Computed values

compound, space group, case, functional, result
Ti10CoSnSb4, #97, -, r²SCAN, Vzz(Sb) 12.9 ×10²¹ V/m²; asymmetry parameter η of the Sb EFG tensor 0.70; Sb quadrupolar coupling magnitude 170 MHz; highest zero-field quadrupole resonance frequency of the Sb nuclei 47.3 MHz
La0.75Sr0.25Rh2Ge2, I4/mmm, random alloy, r²SCAN, average volume per atom 19 Å³ per atom